Simulation summary

At the PET-OMat-S (machine-learned potential) level, CeIr (P63/mmc) shows a shear modulus (Hill average) of 29.26 GPa, a Young's modulus (Hill average) of 80.75 GPa, an elastic constant C11 of 149.4 GPa, an elastic constant C12 of 106.9 GPa, an elastic constant C13 of 75.87 GPa and an elastic constant C33 of 192.1 GPa.